Calculated properties

r²SCAN run on trigonal Sb₄O₅ (P3m1, trigonal) finished: unit cell volume = 1141 Å³, number of formula units Z = 6
AM05 run on NiAgCuIn (Pmmm) finished: unit cell volume = 57.95 Å³, number of formula units Z = 1
PET-OMat-S (machine-learned potential) run on orthorhombic GeAs₂S₂Te₂ (Imm2, orthorhombic) finished: unit cell volume = 384.2 Å³, number of atoms in the cell = 14
PET-OMat-S (machine-learned potential) run on tetragonal BaSrPb (P4/nmm, tetragonal) finished: unit cell volume = 268.4 Å³, number of atoms in the cell = 6
r²SCAN run on tetragonal ordered BaZr₀.₅Ti₀.₅N₂ (P4mm, tetragonal) finished: unit cell volume (8 atoms) = 136.9 Å³, volume per atom = 17.11 Å³
GGA-PBE run on orthorhombic ordered SnHf₀.₅Ti₀.₅O₃ (Amm2, orthorhombic) finished: unit cell volume (20 atoms) = 276.9 Å³, volume per atom = 13.84 Å³
DFT-LDA run on orthorhombic TiTa₂Si₆ (C222, orthorhombic) finished: unit cell volume = 249.5 Å³, number of atoms in the cell = 18, volume per atom = 13.86 Å³
rev-vdW-DF2 run on cubic perovskite RbMgF₃ finished: unit cell volume = 68.25 Å³, number of formula units Z = 1
PET-OMat-S (machine-learned potential) run on tetragonal Ag₂Au₂GeSb₃ (P4/mmm, tetragonal) finished: unit cell volume = 185.3 Å³, number of formula units Z = 1
GGA-PBEsol run on Ni9AuSn2 (P-3m1) finished: unit cell volume (Z = 1) = 148.2 Å³, volume per atom = 12.35 Å³
GGA-PBE run on tetragonal Re₅As₄ (I4/m, tetragonal) finished: unit cell volume = 306.5 Å³, number of formula units Z = 2
GGA-PBEsol run on hashemite (BaCrO₄) finished: unit cell volume (24 atoms) = 359.9 Å³